Calculated properties

formula & space group & theory & bulk modulus [GPa] \\
\hline
CoRh2O4 & Fd-3m & r2SCAN+U & 201 \\